First-principles data

Within r2SCAN+U, NiO₉S₃ in Cc, no. 9 is found to have a hydrostatic pressure coefficient of the energy gap of 90.7 meV/GPa, a theoretical volumetric deformation potential of the energy gap of -2.73 eV, a theoretical dE_g^dir/d ln V of -2.72 eV, a logarithmic volume derivative of the magnetic moment of -0.06 and a bulk modulus B of 30.1 GPa.
Within DFT (r2SCAN), Ba₃La₄O₉ in R3, no. 146 is found to have a hydrostatic pressure coefficient of the energy gap of 9.5 meV/GPa, a theoretical volumetric deformation potential of the energy gap of -0.89 eV, a theoretical dE_g^dir/d ln V of -0.89 eV and a bulk modulus B of 93.8 GPa.
Ba₅Bi₂OTe in P4/mmm, no. 123 was studied in r2SCAN+rVV10, where its hydrostatic pressure coefficient of the energy gap equals -47.3 meV/GPa, its theoretical volumetric deformation potential of the energy gap equals 1.63 eV, its theoretical dE_g^dir/d ln V equals 1.63 eV and its bulk modulus B equals 34.6 GPa.
Ge₄Te₉ in Pca2₁, no. 29 was studied in r2SCAN+rVV10, where its hydrostatic pressure coefficient of the energy gap equals -66.0 meV/GPa, its theoretical volumetric deformation potential of the energy gap equals 0.82 eV, its theoretical dE_g^dir/d ln V equals 0.82 eV and its bulk modulus B equals 12.4 GPa.
Within DFT (r2SCAN), CdCuGaS₃ in Cm, no. 8 is found to have a hydrostatic pressure coefficient of the energy gap of 53.4 meV/GPa, a theoretical volumetric deformation potential of the energy gap of -3.97 eV, a theoretical dE_g^dir/d ln V of -3.97 eV and a bulk modulus B of 74.3 GPa.
Experiment gives FK (Fm-3m) a bulk modulus of 31.8 GPa (adiabatic). Within DFT (r2SCAN), FK in Fm-3m, no. 225 is found to have a hydrostatic pressure coefficient of the energy gap of 154 meV/GPa, a theoretical volumetric deformation potential of the energy gap of -5.44 eV, a theoretical dE_g^dir/d ln V of -5.44 eV and a bulk modulus B of 35.4 GPa.
AlMoSbO6 in P-31c was studied in DFT (r2SCAN), where its hydrostatic pressure coefficient of the energy gap equals -1.9 meV/GPa, its theoretical volumetric deformation potential of the energy gap equals 0.44 eV, its theoretical dE_g^dir/d ln V equals 0.40 eV, its logarithmic volume derivative of the magnetic moment equals 0.20 and its bulk modulus B equals 227 GPa.
Within DFT (r2SCAN), Tl2Cu3(SeO3)6 in P-1 is found to have a hydrostatic pressure coefficient of the energy gap of -19.1 meV/GPa, a theoretical volumetric deformation potential of the energy gap of 0.47 eV, a theoretical dE_g^dir/d ln V of 1.17 eV, a logarithmic volume derivative of the magnetic moment of 0.02 and a bulk modulus B of 24.8 GPa.
Experimentally, HfW2O8 (α, P213) has a bulk modulus of 69 GPa (298 K). HfW2O8 in P-3m1 was studied in r2SCAN+rVV10, where its hydrostatic pressure coefficient of the energy gap equals -22.2 meV/GPa, its theoretical volumetric deformation potential of the energy gap equals 0.17 eV, its theoretical dE_g^dir/d ln V equals -0.20 eV and its bulk modulus B equals 7.8 GPa.
Within r2SCAN+rVV10, Ag₂Ba₃S₄ in C2/m, no. 12 is found to have a hydrostatic pressure coefficient of the energy gap of 54.7 meV/GPa, a theoretical volumetric deformation potential of the energy gap of -2.79 eV, a theoretical dE_g^dir/d ln V of -2.73 eV and a bulk modulus B of 50.9 GPa.
Within DFT (r2SCAN), cubic double perovskite O₆Sr₂WZn is found to have a hydrostatic pressure coefficient of the energy gap of -17.1 meV/GPa, a theoretical volumetric deformation potential of the energy gap of 2.62 eV and a bulk modulus B of 154 GPa.
As₁₂Os₄Th in Im-3, no. 204 was studied in DFT (r2SCAN), where its hydrostatic pressure coefficient of the energy gap equals 14.7 meV/GPa, its theoretical volumetric deformation potential of the energy gap equals -2.18 eV, its theoretical dE_g^dir/d ln V equals -3.00 eV and its bulk modulus B equals 149 GPa.
hexagonal CsF₃Mn was studied in r2SCAN+U, where its hydrostatic pressure coefficient of the energy gap equals 45.1 meV/GPa, its theoretical volumetric deformation potential of the energy gap equals -2.52 eV, its theoretical dE_g^dir/d ln V equals -2.53 eV, its logarithmic volume derivative of the magnetic moment equals 0.06 and its bulk modulus B equals 55.8 GPa.
AsCaCuO₅ in P2₁2₁2₁, no. 19 was studied in DFT (r2SCAN), where its hydrostatic pressure coefficient of the energy gap equals 10.9 meV/GPa, its theoretical volumetric deformation potential of the energy gap equals -0.62 eV, its theoretical dE_g^dir/d ln V equals -1.25 eV and its bulk modulus B equals 56.8 GPa.
Within r2SCAN+rVV10, Ba₃SrTe₄ in Cmmm, no. 65 is found to have a hydrostatic pressure coefficient of the energy gap of -63.1 meV/GPa, a theoretical volumetric deformation potential of the energy gap of 2.10 eV, a theoretical dE_g^dir/d ln V of 2.10 eV and a bulk modulus B of 33.3 GPa.
Within r2SCAN+rVV10, BaH₄O₄P₂ in Ccce, no. 68 is found to have a hydrostatic pressure coefficient of the energy gap of -332 meV/GPa, a theoretical volumetric deformation potential of the energy gap of 5.17 eV, a theoretical dE_g^dir/d ln V of 4.81 eV and a bulk modulus B of 15.6 GPa.
Within DFT (r2SCAN), IrPV in Pnma, no. 62 is found to have a hydrostatic pressure coefficient of the energy gap of -2.4 meV/GPa, a theoretical volumetric deformation potential of the energy gap of 0.53 eV, a theoretical dE_g^dir/d ln V of 1.07 eV, a logarithmic volume derivative of the magnetic moment of 1.72 and a bulk modulus B of 221 GPa.
PRhSe in Pca2₁, no. 29 was studied in DFT (r2SCAN), where its hydrostatic pressure coefficient of the energy gap equals 21.5 meV/GPa, its theoretical volumetric deformation potential of the energy gap equals -3.32 eV and its bulk modulus B equals 154 GPa.
Within DFT (r2SCAN), F₆PdSi in R-3, no. 148 is found to have a hydrostatic pressure coefficient of the energy gap of 4.9 meV/GPa, a theoretical volumetric deformation potential of the energy gap of -0.19 eV, a theoretical dE_g^dir/d ln V of -2.23 eV, a logarithmic volume derivative of the magnetic moment of -0.01 and a bulk modulus B of 38.3 GPa.
MgPtF6 in C2/m was studied in r2SCAN+rVV10, where its hydrostatic pressure coefficient of the energy gap equals 10.7 meV/GPa, its theoretical volumetric deformation potential of the energy gap equals -0.40 eV, its theoretical dE_g^dir/d ln V equals -0.91 eV and its bulk modulus B equals 37.9 GPa.
BaRbSb in P6₃/mmc, no. 194 was studied in r2SCAN+rVV10, where its hydrostatic pressure coefficient of the energy gap equals -52.3 meV/GPa, its theoretical volumetric deformation potential of the energy gap equals 1.30 eV, its theoretical dE_g^dir/d ln V equals -1.44 eV and its bulk modulus B equals 24.8 GPa.
CdC₂O₄·3H₂O in P-1, no. 2 was studied in r2SCAN+rVV10, where its hydrostatic pressure coefficient of the energy gap equals -36.4 meV/GPa, its theoretical volumetric deformation potential of the energy gap equals 1.05 eV and its bulk modulus B equals 28.9 GPa.
Within DFT (r2SCAN), GaIrLiTa in F-43m, no. 216 is found to have a hydrostatic pressure coefficient of the energy gap of -2.3 meV/GPa, a theoretical volumetric deformation potential of the energy gap of 0.45 eV, a theoretical dE_g^dir/d ln V of -0.99 eV and a bulk modulus B of 193 GPa.
C₃H₄BrN₃O₃Pb in Pna2₁, no. 33 was studied in r2SCAN+rVV10, where its hydrostatic pressure coefficient of the energy gap equals -56.4 meV/GPa, its theoretical volumetric deformation potential of the energy gap equals 1.33 eV, its theoretical dE_g^dir/d ln V equals 1.35 eV and its bulk modulus B equals 23.6 GPa.